With HSE06, we obtain for Co₂O(PO₄) (C2/c) a formation energy of -1.86 eV/atom.